Simulation summary

- Ga4Se5S in Cm: vdW-DF3-opt1 unit cell volume 452.4 Å³, number of formula units Z 2
- Sc4MgNi2Pd2 in I4/mmm: BEEF-vdW unit cell volume (18 atoms) 320.8 Å³
- Zn2Hg2SSeTe2 in Fmm2: LDA unit cell volume 852.6 Å³, number of formula units Z 4, volume per atom 26.64 Å³
- MgVF5 in C2/c: PBE+U unit cell volume (28 atoms) 362.3 Å³
- TaNbO5 in C2/m: PBEsol unit cell volume (28 atoms) 385.7 Å³
- V2Ti4C3N3 in P3m1: HSE06 unit cell volume 115.0 Å³, number of atoms in the cell 12
- Sr2Ge4Te5S in C2/m: r²SCAN unit cell volume 703.3 Å³, number of formula units Z 2
- ZrS2 in Fd-3m: rSCAN unit cell volume 1140 Å³, number of formula units Z 16
- Tb3MnNiB6 in P63/m: PBE unit cell volume 312.6 Å³, number of atoms in the cell 22
- WO3 in P-42_1m: PBEsol unit cell volume 222.4 Å³, number of formula units Z 4
- GaB4P5 in Cm: PET-OMAD-S (machine-learned potential) unit cell volume 258.6 Å³, number of formula units Z 2, volume per atom 12.93 Å³
- BaSrMg4In2Ga2 in Amm2: HSE06 unit cell volume 544.3 Å³, number of atoms in the cell 20, volume per atom 27.22 Å³